DFT results

Calculations on CaTiO3 (Pbcm) with r2SCAN meta-GGA yield a cell volume (Z = 8) of 448.8 Å³.
With HSE06 hybrid DFT, we obtain for orthorhombic Ni5Nb2Ta2 (Immm) a cell volume of 246.4 Å³ and a number of atoms in the cell of 18.
Calculations on orthorhombic Cd2BeO3 (Cmc21) with r2SCAN meta-GGA yield a cell volume (24 atoms) of 289.3 Å³ and a volume per atom of 12.05 Å³.
With r2SCAN meta-GGA, we obtain for cubic TiGe (F-43m) a cell volume (8 atoms) of 197.4 Å³.